With r2SCAN+rVV10, we obtain for a Ni (111)/Al-terminated 211 MAX-structured Ti₂AlC (0001) stack (remark: this method failed its lab check) a work of separation W_sep of 4.13 J/m^2, an interfacial work of adhesion (bounded above by 2γ of the metal) of 4.13 J/m^2 and an equilibrium contact angle of 48 degrees.